Calculated properties

[r2SCAN+rVV10] CuTaNbS4 in P3m1: overall nucleus-to-nucleus thickness of the 2D sheet = 9.62 Å, relaxation strain of the exfoliated layer = 0.0 %, bulk interlayer spacing = 12.67 Å, shortest interlayer contact = 3.61 Å
[r2SCAN+rVV10] InPuOTe2 in P4/nmm, No. 129: overall nucleus-to-nucleus thickness of the 2D sheet = 13.19 Å, relaxation strain of the exfoliated layer = -0.3 %, bulk interlayer spacing = 16.24 Å, shortest interlayer contact = 3.98 Å
[r2SCAN+rVV10] MnS6F2 in C2/m, No. 12: overall nucleus-to-nucleus thickness of the 2D sheet = 3.31 Å, bulk interlayer spacing = 5.24 Å, shortest interlayer contact = 2.89 Å